First-principles data

Crystal	System	Functional	Remark	E_bind for E_F = E_v + E_g/2 (positive = bound) [eV]
m-zirconium oxide	complex of a Zr vacancy defect and a Si substitutional on Zr	HSE06	Si_Zr–v_Zr(-4) may not be converged; v_Zr can rearrange into a lower defect	2.13